Calculated properties

Within DFT (r2SCAN), Zr2B2S (P-6m2) is found to have a unit cell volume of 65.75 Å³ and a number of atoms in the cell of 5.
Within DFT (r2SCAN), ThFeSi (P4/nmm) is found to have a volume of the conventional unit cell of 115.0 Å³, a number of atoms in the cell of 6 and a volume per atom of 19.17 Å³.
Within r²SCAN+rVV10, Rb3K4AgCl8 (C2/m) is found to have a unit cell volume (Z = 2) of 982.4 Å³.
Within DFT (PBE), V2RuB2 (P4/mnc) is found to have a unit cell volume of 202.8 Å³ and a number of atoms in the cell of 20.
Within PET-OMat-S (machine-learned potential), Pb3Ge5 (P3m1) (remark: doubtful: it relaxed to a cell whose proportions differ from the given one's by over 8%) is found to have a volume of the conventional unit cell of 239.7 Å³ and a number of formula units Z of 1.
Within DFT (PBEsol), plutonium monosulphide (Pm-3m) is found to have a unit cell volume (2 atoms) of 37.94 Å³ and a volume per atom of 18.97 Å³.
Within r²SCAN+rVV10, BaPb2O2Te (P21/m) is found to have a volume of the unit cell (Z = 2) of 314.6 Å³.
Within r²SCAN+SOC, Ta2W3Ru2 (R-3m) is found to have a unit cell volume (hexagonal axes) of 332.4 Å³ and a number of atoms in the cell of 21.
Within DFT (r2SCAN), CaPb4Se3S2 (Cm) is found to have a unit-cell volume (20 atoms) of 555.5 Å³.
C10H7As3 (P-1) was studied in rVV10, where its volume of the conventional unit cell equals 519.6 Å³ and its number of formula units Z equals 2.
dipotassium magnesium dicarbonate (R-3m) was studied in r²SCAN+D4, where its unit cell volume (hexagonal axes, Z = 3) equals 391.1 Å³.
Within hybrid DFT (HSE06), Cs2CdSnTe4 (I-42m) is found to have a conventional cell volume of 655.4 Å³ and a number of formula units Z of 2.
Within rev-vdW-DF2, Ge6TeSeS4 (Cm) is found to have a volume of the conventional unit cell (Z = 2) of 559.0 Å³.
Within PET-OMat-S (machine-learned potential), Cd3Zn4S7 (R3m) is found to have a unit cell volume (hexagonal axes, 42 atoms) of 951.4 Å³ and a volume per atom of 22.65 Å³.
Within DFT (r2SCAN), NbNi5 (F-43m) is found to have a conventional cell volume of 278.6 Å³ and a number of atoms in the cell of 24.
Ni2GeSi (P21) was studied in DFT (PBEsol), where its unit cell volume equals 95.25 Å³ and its number of formula units Z equals 2.